Task: estimate the HISS result for MoSi (P4/nmm).
Answer: unit cell volume 54.45 Å³, number of formula units Z 2 and volume per atom 13.61 Å³

Task: estimate the r2SCAN+rVV10 result for Cl₆IrLi₂ (R3̄).
Answer: conventional cell volume (hexagonal axes) 552.4 Å³, number of formula units Z 3 and volume per atom 20.46 Å³

Q: What does DFT (r2SCAN) give for Co₂Cu₁₂Te₁₃ (P1)?
A: The volume of the conventional unit cell is 679.6 Å³ and the number of formula units Z is 1.

Q: What does PBE+D3(BJ) give for MoPtSe₂Te₂ (P3m1)?
A: The volume of the conventional unit cell is 132.7 Å³ and the number of atoms in the cell is 6.